First-principles data

r2SCAN+SOC run on AlB2-type NbB2, substitutional Al on the B site, 12.5% Al-doped finished: near-Fermi-level density of states (DOS, window half-width ≈ 0.4 eV) = 0.331 states/eV per atom
PBEsol run on SrRuIrGa2 (I-4m2), neutral Ru-on-Ir antisite, 25-atom cell finished: near-Fermi-level density of states (DOS, window half-width ≈ 0.4 eV) = 0.789 states/eV per atom
r2SCAN+SOC run on Cu2RhTa (I-4m2, #119) finished: near-Fermi-level density of states (DOS, window half-width ≈ 0.4 eV) = 0.553 states/eV per atom
r²SCAN run on Ir2V3 (Fmmm, #69) finished: near-Fermi-level density of states (DOS, window half-width ≈ 0.4 eV) = 0.858 states/eV per atom
AM05 run on ZrScLaMgO (Pmmm, #47) finished: near-Fermi-level density of states (DOS, window half-width ≈ 0.4 eV) = 0.787 states/eV per atom
PBEsol run on Zn8NbMn3 (P3m1, #156), constrained to the Ti3NbZn8 lattice finished: near-Fermi-level density of states (DOS, window half-width ≈ 0.4 eV) = 0.557 states/eV per atom, electron spin polarization in an energy window around EF = -42.20 %, largest on-site spin moment = 3.608 Bohr magnetons
SG4 run on Pt2Ir2Ca4C3N (Fmmm, #69) finished: near-Fermi-level density of states (DOS, window half-width ≈ 0.4 eV) = 0.426 states/eV per atom
PBEsol run on GaCoRuZr (F-43m, #216), substitutional Mn on the Co site, 12.5% Mn-doped finished: near-Fermi-level density of states (DOS, window half-width ≈ 0.4 eV) = 0.375 states/eV per atom, electron spin polarization in an energy window around EF = -27.82 %, net magnetic moment of the simulation cell (spin only) = 1.643 Bohr magnetons, largest on-site spin moment = 1.920 Bohr magnetons
HSE06 run on Ti3NbHfC5 (R3m, #160) finished: near-Fermi-level density of states (DOS, window half-width ≈ 0.4 eV) = 0.164 states/eV per atom
r²SCAN run on AgYMg2 (F-43m, #216) finished: near-Fermi-level density of states (DOS, window half-width ≈ 0.4 eV) = 0.560 states/eV per atom
r2SCAN+SOC run on Bi4Sc7Zr (I-42m, #121) finished: near-Fermi-level density of states (DOS, window half-width ≈ 0.4 eV) = 0.828 states/eV per atom
LDA run on NiCuTl2F6 (P4/mmm, #123), substitutional Pb on the Tl site, site fraction 1/6 (remark: not the ground state) finished: near-Fermi-level density of states (DOS, window half-width ≈ 0.4 eV) = 0.422 states/eV per atom, electron spin polarization in an energy window around EF = -31.38 %, net magnetic moment of the simulation cell (spin only) = 4.574 Bohr magnetons, largest on-site spin moment = 1.551 Bohr magnetons